Computed values

| crystal | symmetry | system | functional | E_ZPE from PBEsol phonons [meV atom⁻¹] | PBEsol vibrational entropy S_vib at 298 K [J/(mol K)] | phonon band centre of the Rb sublattice (DFT-PBEsol) [1/cm] | average force constant of the Rb atoms from DFT-PBEsol [N/m] |
|---|---|---|---|---|---|---|---|
| RbInSn2Se6 | P1 | element: Rb | PBEsol, harmonic | 21.9 | 461 | 43 | 10 |